film of RuSi (110) on MgV2O6 (001); r2SCAN+rVV10 with HSE06 band edges; valence offset (film less substrate) 3.24 eV; conduction offset (film less substrate) -0.05 eV
F-43m InP(110) on P-4m2 InGaAs2(100) [zincblende (110)], fit 3; r2SCAN+rVV10 with HSE06 band edges (remark: this method missed its lab check); valence offset (film less substrate) -0.53 eV; conduction offset (film less substrate) 0.29 eV
film of cubic HfO2 (110) on Ca3VN3 (100); r2SCAN+rVV10 with HSE06 band edges; valence offset (film less substrate) -3.70 eV; conduction offset (film less substrate) -0.172 eV
film of LaYO3 (100) on KErS2 (10-14); r2SCAN+rVV10 with HSE06 band edges (remark: 4f levels left out); valence offset (film less substrate) -1.26 eV; conduction offset (film less substrate) 1.90 eV
film of AlSb (110) on Cu2O (110); r2SCAN+rVV10 with HSE06 band edges; valence offset (film less substrate) 0.867 eV; conduction offset (film less substrate) 0.470 eV
film of SiO2 (101) (P41212) on As2Te3 (100); r2SCAN+rVV10 with HSE06 band edges; valence offset (film less substrate) -3.98 eV; conduction offset (film less substrate) 2.91 eV
film of Bi2In4S9 (100) on BaTe3 (001); r2SCAN+rVV10 with HSE06 band edges; valence offset (film less substrate) -1.06 eV
P41212 SiO2(100) on Fm-3m PbS(100); r2SCAN+rVV10 with HSE06 band edges; valence offset (film less substrate) -4.26 eV
film of RuIn3 (001) on CaO (100); r2SCAN+rVV10 with HSE06 band edges; valence offset (film less substrate) 2.54 eV; conduction offset (film less substrate) -2.22 eV
film of FeAs2 (010) on Y3GaO6 (110); r2SCAN+rVV10 with HSE06 band edges; valence offset (film less substrate) 2.26 eV; conduction offset (film less substrate) -1.85 eV
P63mc GaN(11-20) on F-43m ZnS(100); r2SCAN+rVV10 with HSE06 band edges; valence offset (film less substrate) 0.265 eV; conduction offset (film less substrate) 0.0604 eV
Fm-3m Na2Se(111) on R-3 ZnPtF6(01-12); r2SCAN+rVV10 with HSE06 band edges; valence offset (film less substrate) 3.26 eV; conduction offset (film less substrate) 1.94 eV
film of SrO (100) on CdTe (110); r2SCAN+rVV10 with HSE06 band edges; valence offset (film less substrate) -1.08 eV; conduction offset (film less substrate) 2.40 eV
film of CdTe (100) on PbBrF (001); r2SCAN+rVV10 with HSE06 band edges; valence offset (film less substrate) 2.43 eV
Fm-3m Mg2Sn(111) on Pm-3m CsPbCl3(100); r2SCAN+rVV10 with HSE06 band edges; valence offset (film less substrate) 1.36 eV
R-3c InF3(10-11) on I-42d CuBS2(101); r2SCAN+rVV10 with HSE06 band edges; valence offset (film less substrate) -5.32 eV; conduction offset (film less substrate) -1.62 eV
P-4m2 AlInP2(001) [zincblende (100)] on Fm-3m CaTe(100); r2SCAN+rVV10 with HSE06 band edges; valence offset (film less substrate) -0.0315 eV; conduction offset (film less substrate) 0.131 eV
Pbca PdSe2(001) on Fd-3m Ge(100); r2SCAN+rVV10 with HSE06 band edges; valence offset (film less substrate) -0.529 eV
film of InAs (110) on rhombohedral LaAlO3 (11-20); r2SCAN+rVV10 with HSE06 band edges; valence offset (film less substrate) 2.92 eV; conduction offset (film less substrate) -2.03 eV
film of MgSe (100) on SiGe (110), lattice match 2; r2SCAN+rVV10 with HSE06 band edges; valence offset (film less substrate) -1.63 eV; conduction offset (film less substrate) -0.0966 eV
film of BaZrO3 (110) on Ge (110), lattice match 2; r2SCAN+rVV10 with HSE06 band edges; valence offset (film less substrate) -3.80 eV; conduction offset (film less substrate) 0.211 eV
film of BaSiF6 (11-20) on WSe2 (0001); r2SCAN+rVV10 with HSE06 band edges; valence offset (film less substrate) -5.27 eV; conduction offset (film less substrate) 3.63 eV
film of BaAgSb (10-10) on Ca3PN (100); r2SCAN+rVV10 with HSE06 band edges; valence offset (film less substrate) 0.946 eV; conduction offset (film less substrate) -0.318 eV
film of trigonal GeO2 (10-11) on B (11-20); r2SCAN+rVV10 with HSE06 band edges; valence offset (film less substrate) -5.16 eV; conduction offset (film less substrate) -1.78 eV
I41/amd HfSiO4(101) on P42/mnm MgF2(110), fit 3; r2SCAN+rVV10 with HSE06 band edges; valence offset (film less substrate) 3.19 eV; conduction offset (film less substrate) 0.849 eV
film of RbAu (110) on As2Te3 (201); r2SCAN+rVV10 with HSE06 band edges; valence offset (film less substrate) 0.53 eV; conduction offset (film less substrate) 0.04 eV
Pnnm CaBr2(010) on Fm-3m K2S(111); r2SCAN+rVV10 with HSE06 band edges; valence offset (film less substrate) -3.85 eV; conduction offset (film less substrate) -1.32 eV
film of P (010) on AgCl (110); r2SCAN+rVV10 with HSE06 band edges; valence offset (film less substrate) 1.14 eV; conduction offset (film less substrate) -0.83 eV
film of cubic CdS (100) on cubic CdSe (100), lattice match 4; r2SCAN+rVV10 with dielectric-dependent hybrid r2SCAN band edges; valence offset (film less substrate) -0.57 eV
I4/mmm Tb2O2Te(103) on F-43m SiGe(110); r2SCAN+rVV10 with HSE06 band edges (remark: 4f levels left out); valence offset (film less substrate) -1.01 eV; conduction offset (film less substrate) -0.25 eV
film of Sr2PdO3 (001) on c-BN (110); r2SCAN+rVV10 with HSE06 band edges; valence offset (film less substrate) 2.57 eV; conduction offset (film less substrate) -1.19 eV
film of BaWO4 (001) on WSe2 (0001); r2SCAN+rVV10 with HSE06 band edges; valence offset (film less substrate) -2.96 eV; conduction offset (film less substrate) 1.84 eV